Computed values

Within DFT-HSE06, RaCuScS3 (radium copper scandium sulfide) (Cmcm, orthorhombic) is found to have a calculated smallest direct band-gap energy E_g,dir of 2.00 eV, a bandgap calculated with spin–orbit coupling (SOC) of 1.81 eV and a calculated minimum vertical band gap in the presence of SOC of 2.00 eV.
PuCoSb (plutonium cobalt antimonide) (F-43m, cubic) was studied in DFT-HSE06, where its calculated smallest direct band-gap energy E_g,dir equals 0.85 eV.